| formula | symmetry | case | functional | result | experimental value |
|---|---|---|---|---|---|
| Fr3Pb2F7 | I4/mmm | - | DFT-r2SCAN | cell volume per atom 24 Å^3/atom | - |
| SrCo2GeN | Cmcm | - | DFT-r2SCAN | electric field gradient (EFG) V_zz at strontium nuclei -4.42 ×10²¹ V/m²; strontium electric field gradient (EFG) asymmetry parameter 0.06; magnitude of the Sr quadrupole coupling constant 32.6 MHz; highest pure quadrupole resonance frequency of strontium 5.43 MHz; electric field gradient (EFG) V_zz at cobalt nuclei 6.26 ×10²¹ V/m²; cobalt electric field gradient (EFG) asymmetry parameter 0.33 | - |
| IrY₂Si₃ | No. 69 | - | DFT-r2SCAN | elastic constant C11 165 GPa; elastic constant C12 42.0 GPa; elastic constant C13 51.5 GPa; elastic constant C22 291 GPa; elastic constant C23 97.1 GPa; elastic constant C33 281 GPa | - |
| Ni₅GeSe₂ | No. 139 | - | DFT-HSE06 | maximum absolute site-projected moment within Ni spheres 0.57 μ_B | - |
| coesite (SiO₂) | No. 15 | As on the Si site, site 8f at 0.22 0.41 0.46, in the growth that favours it most | r²SCAN with HSE06 band edges | E_form at the VBM (q = +1) -2.10 eV; E_form at the VBM (q = 0) 2.16 eV; E_form at the VBM (q = -1) 6.43 eV | - |
| LaScO3/Ba0.5Pb0.5TiO3 on Ba0.5Pb0.5TiO3(001) | - | - | a dielectric-dependent hybrid + SOC | VBO (first layer relative to the second layer) -0.783 eV; calculated energy gap of the first layer 6.208 eV; calculated energy gap of the second layer 2.553 eV | - |
| Pu₂LaH₈ | No. 71 | - | DFT-r2SCAN | total DOS at the Fermi energy calculated with SOC 0.39 per eV per atom | - |
| BeZnSe₂ | No. 122 | - | DFT-r2SCAN | electronic contribution to the dielectric constant from r2SCAN 5.99 | - |
| VTaTl₆S₈ | No. 215 | - | r²SCAN+rVV10 | thallium 6s occupation number per atom 1.8; occupied Tl 6s band centre relative to the VBM -3.57 eV; thallium 6p occupation number per atom 1.0; tantalum 5d occupation number per atom 3.6; vanadium 3d occupation number per atom 3.7; occupied V 3d band centre relative to the VBM -1.72 eV | - |
| CsCr5Se8 | C2/m | at 300 K | DFT-r2SCAN | median group velocity of heat-carrying phonons along the direction of highest thermal conductivity 1.6 km/s; median heat-carrier lifetime in the most thermally conductive direction 8.7 ps | - |
| LiIn2AsSe2 | I-4m2 | - | r²SCAN+rVV10 | conduction-band effective mass 0.13 m₀ | - |
| W | Pm-3n | (210) surface | DFT-r2SCAN | surface energy per unit area 3.7 J/m2 | W (Im-3m): mean surface energy = 2.8 J/m² (crystal-vapor) |